Computed values

Task: estimate the r2SCAN meta-GGA result for orthorhombic Mo2 Si3 Ta2 W1 (space group Ibam, no. 72).
Answer: K_0 249 GPa

Task: estimate the r2SCAN meta-GGA result for dilute-limit La incorporation in tetragonal Si1 Ta2 (space group I4/mcm, no. 140) (remark: it replaces Ta; with a chemical potential of -0.15 eV for the replaced atom).
Answer: heat of solution ΔH_sol from the pure element 3.22 eV

Q: What does r2SCAN meta-GGA give for rhombohedral In2 Mg1 N2 (space group R-3m, no. 166)?
A: The V_zz at the Mg nucleus is 0.33 ×10²¹ V/m², the EFG asymmetry parameter η at the Mg site is 0.00, the magnitude of e²qQ/h at the Mg site is 1.60 MHz, the position of the highest-frequency peak in the magnesium NQR spectrum is 0.481 MHz, the V_zz at the In nucleus is -11.1 ×10²¹ V/m² and the EFG asymmetry parameter η at the In site is 0.00.

Q: What does DFT (PBEsol) give for a sheet of YInI6?
A: The E_vac − E_CBM is 4.6 eV.

Task: estimate the r2SCAN+U result for CeCrF5 (space group C2/c).
Answer: depth of the other spin channel's band edge below the valence band maximum 4.87 eV and spin splitting between the conduction band edges 0.89 eV

Q: What does r2SCAN meta-GGA give for tetragonal Fe1 Ge1 Mg1 (space group P4/nmm, no. 129)?
A: The K_0 is 87 GPa.

Q: What does r2SCAN meta-GGA give for orthorhombic Ca1 Cu2 Si1 Zn1 (space group Imm2, no. 44)?
A: The imaginary dielectric function ε_2 (interband only) at 0.5 eV is 24, the imaginary dielectric function ε_2 (interband only) at 0.75 eV is 13, the imaginary dielectric function ε_2 (interband only) at 1 eV is 17, the imaginary dielectric function ε_2 (interband only) at 1.25 eV is 18, the imaginary dielectric function ε_2 (interband only) at 1.5 eV is 26 and the imaginary dielectric function ε_2 (interband only) at 2 eV is 17.

Q: What does r2SCAN meta-GGA give for orthorhombic As1 N1 Ni2 Y1 (space group Cmcm, no. 63)?
A: The average Y Bader charge is 1.91 e, the average Ni Bader charge is 0.15 e, the average As Bader charge is -0.54 e and the average N Bader charge is -1.66 e.

Q: What does r2SCAN meta-GGA give for α-Al2O3 (space group R-3c, no. 167)?
A: The magnitude of e²qQ/h at the O site is 2.39 MHz and the position of the highest-frequency peak in the oxygen NQR spectrum is 0.686 MHz.

Q: What does r2SCAN meta-GGA give for monoclinic O12 Os2 Y5 (space group C2/m, no. 12)?
A: The calculated direct band gap is 0.57 eV.

Q: What does r2SCAN shifted to the HSE06 gap give for tetragonal Ge9 K4 O20 (space group I41/a, no. 88)?
A: The static index of refraction (electronic only) is 1.67, the high-frequency dielectric constant ε_∞ is 2.79, the index of refraction n for 589 nm light is 1.69, the optical birefringence (λ → ∞) is 0.005, the birefringence value (Δn) at λ = 589 nm is 0.005 and the Abbe's number is 53.

Q: What does r2SCAN+rVV10 give for hexagonal Ba1 S1 Se1 Sn1 (space group P63mc, no. 186)?
A: The Ba 5p PDOS per atom integrated over occupied states is 6.0, the normalized first moment of the occupied Ba 5p projected density of states about the VBM is -13.86 eV, the Sn 5s PDOS per atom integrated over occupied states is 1.8, the normalized first moment of the occupied Sn 5s projected density of states about the VBM is -6.50 eV, the Sn 5p PDOS per atom integrated over occupied states is 2.0 and the Se 4p PDOS per atom integrated over occupied states is 4.8.

Task: estimate the r2SCAN meta-GGA result for trigonal Al1 Co2 Ge2 (space group P-3m1, no. 164) (remark: metallic, and in good metals electrons carry most of the heat).
Answer: κ_e (Wiedemann–Franz, 300 K) 53 W/(m K), K/G 2.05, longitudinal speed of sound 5.88 km/s, shear-wave speed c_s 3.20 km/s, average acoustic velocity 3.57 km/s, characteristic Debye temperature Θ 449 K and amorphous limit of the lattice thermal conductivity 1.2 W/(m K)

Q: What does r2SCAN+rVV10 give for monoclinic Br2 Cu2 I1 K1 (space group P21/m, no. 11)?
A: The effective hole mass along a direction tilted 6° from the c axis is 1.8 m_e, the b-axis hole mass m_h,b is 3.9 m_e and the effective mass of holes at 6° to the bc-plane normal is 21 m_e.

Task: estimate the r2SCAN with spin–orbit coupling result for hole carriers in ordered Hf0.5Zr0.5O2 (space group Cmmm, no. 65).
Answer: peak τ-scaled power factor σS²/τ at 300 K 5.8 ×10¹⁰ W/(m K² s), peak τ-scaled power factor σS²/τ at 600 K 16 ×10¹⁰ W/(m K² s) and peak τ-scaled power factor σS²/τ at 900 K 32 ×10¹⁰ W/(m K² s)

Q: What does PBEsol+DMFT give for the (11-20) surface of SrNbO3 (space group R-3c) (5.7 Å film)?
A: The calculated bandgap is 0.0 eV.